compound  space group  system  theory  remark  result
Y2CoPdC  P4/mmm  +2% biaxial strain in the (001) plane  SevenNet-0 (machine-learned potential)  -  mean atomic volume 18.5 Å³/atom
scandium monoselenide  P6$_3$/mmc  -  r²SCAN  -  rms Fermi velocity 4.19 10⁵ m/s; ω$_p$,a 3.12 eV; ħω_p,b 3.12 eV; ω$_p$,c 4.47 eV
NbSi$_3$ on amorphous ZrO$_2$  -  -  r2SCAN with HSE06 band edges  a learned potential made the glass; doubtful  Φ$_{Bp}$ 4.005 eV
Cu2Sb-type manganese aluminum germanide  -  (001) slab  PBEsol  -  electron work function 4.61 eV